Computed values

Zr2WTi2C5 (space group R-3m), at 4 GPa; DFT (r2SCAN); lattice constant a: 3.157 Å; lattice constant c: 77.38 Å; density: 7.790 g/cm³; mean distance to the nearest neighbour: 2.208 Å; shortest distance from W to its first shell of neighbours: 2.185 Å; longest distance from W to its first shell of neighbours: 2.191 Å
RbLuTe4 (space group P4/nbm, tetragonal); r2SCAN+rVV10; mean Bader basin volume (Rb): 29.8 Å³; mean Bader basin volume (Lu): 15.8 Å³; mean Bader basin volume (Te): 39.9 Å³
TiP (space group P-6m2, hexagonal); hybrid DFT (HSE06); density of states within about 0.2 eV of the Fermi level: 0.210 states/eV per atom; spin polarisation near the Fermi level: 15.43 %; largest spin moment on one atom: 0.650 μB
Y2Te3 (space group Immm); a thermal average over PBEsol's bands (fitted to HSE06's); electrons' conductivity mass on HSE06's bands: 0.306 mₑ
TiMnGa2 (space group P4/mmm, tetragonal); DFT (r2SCAN); resistivity times mean free path along worst axis: 11.6 ×10⁻¹⁶ Ω m²; spin polarisation of current: 11 %
RbPbPaS4 (space group Imma, orthorhombic); r2SCAN+rVV10; field gradient Vzz (Pa): 33.4 ×10²¹ V/m²; field gradient's asymmetry (Pa): 0.47
Ba2CuAuO4 (space group P4/mmm, tetragonal), -2% biaxial strain in the (100) plane; hybrid DFT (HSE06); density of states within about 0.2 eV of the Fermi level: 0.254 states/eV per atom; spin polarisation near the Fermi level: -73.01 %; mean in-plane stress, positive in tension: -2.498 GPa
Sc3Ni3Si (space group C2/m, monoclinic); DFT (r2SCAN); electrons per atom (filled shells, Sc 3d): 1.9; band centre from the Fermi level (filled shells, Sc 3d): -1.94 eV; electrons per atom (filled shells, Ni 3d): 8.9; band centre from the Fermi level (filled shells, Ni 3d): -2.16 eV; electrons per atom (filled shells, Si 3p): 3.3; band centre from the Fermi level (filled shells, Si 3p): -3.51 eV
Pd5Sn (space group C2/m, monoclinic), -3% biaxial strain in the (010) plane; PET-OMat-S (machine-learned potential); energy relative to the unstrained cell: 16.34 meV/atom; mean in-plane stress, positive in tension: -6.005 GPa
TiVCrFe (space group P4mm); DFT (r2SCAN); colour CIELAB (L*): 78; colour CIELAB (a*): 1; colour CIELAB (b*): -2; colour CIELAB (C*): 2
C14H12N2O3S (space group P-1, triclinic); r2SCAN+rVV10; electron density of states mass: 2.7 m_e; effective density of conduction states at 300 K: 1.1e+20 per cm³; distance to the next conduction band: 0.06 eV; hole mass: 4.0 m_e; hole density of states mass: 4.3 m_e; effective density of valence states at 300 K: 2.2e+20 per cm³
tetragonal HfSiO4(101) covered by cubic ZnS(110); r2SCAN+rVV10 with HSE06 band edges; valence offset (film less substrate): 2.21 eV; conduction offset (film less substrate): -1.67 eV
Ti2Se3 (space group P21/m), (010) surface, 8.8 Å film; r2SCAN+D3(BJ); work function: 4.76 eV
KCuPuSe3 (space group Cmcm, orthorhombic); r2SCAN+rVV10; electron density of states mass: 7.5 m_e; effective density of conduction states at 300 K: 5.2e+20 per cm³; distance to the next conduction band of its spin: 0.00 eV; hole mass: 2.7 m_e; hole density of states mass: 4.1 m_e; effective density of valence states at 300 K: 2.1e+20 per cm³
ScInPo2 (space group P-3m1, trigonal); DFT (r2SCAN); elastic constant C33: 57.62 GPa; elastic constant C44: 19.51 GPa; Poisson's ratio (Hill average): 0.276; longitudinal speed of sound in a polycrystal: 2.788 km/s; transverse speed of sound in a polycrystal: 1.550 km/s; elastic Debye temperature: 159.1 K
(11-20)-oriented BaGdO2 surface (space group R-3m, rhombohedral), 3.5 Å film; hybrid DFT (HSE06); calculated band gap: 0.00 eV